Computed values

- Zn2P2S6 (zinc phosphorus trisulfide) [R-3, no. 148]: r2SCAN+rVV10 and r2SCAN Froehlich coupling parameter of the electron polaron 1.18, stabilisation energy of the electron polaron 32 meV, polaron mass for electrons 0.42 m_0, hole polaron coupling constant (Froehlich alpha) 1.94, hole-polaron binding energy E_b 52 meV, m* (hole polaron) 1.4 m_0
- Cu2MgGeSe4 [I-42m, no. 121]: DFT-r2SCAN Froehlich coupling parameter of the electron polaron 0.123, stabilisation energy of the electron polaron 4.0 meV, polaron mass for electrons 0.10 m_0, hole polaron coupling constant (Froehlich alpha) 0.299, hole-polaron binding energy E_b 9.8 meV, averaged LO-phonon energy E_LO 33 meV
- tetragonal lithium lutetium fluoride: DFT-r2SCAN Froehlich coupling parameter of the electron polaron 3.71, stabilisation energy of the electron polaron 216 meV, polaron mass for electrons 1.3 m_0, averaged LO-phonon energy E_LO 55 meV